Computed values

| Compound | Symmetry | Theory | Plasma frequency (r2SCAN, with any SOC correction) [eV] |
|---|---|---|---|
| PdPt2Sr2 | Immm | the bands' velocities (r2SCAN, with PBEsol's spin-orbit correction) | 3.04 |